scheelite-type scandium vanadate, O vacancy (Vac_O), in the growth regime where the defect forms most readily by r²SCAN with HSE06 band edges -> formation energy (EF = Eg/2) 0.47 eV
ZnB4O7 (Cmcm), (110) surface, ending in BO over 3 O by DFT-r2SCAN -> unoccupied surface-state position below the conduction band edge 1.23 eV, direction-averaged surface stress (tensile positive) 1.2 N/m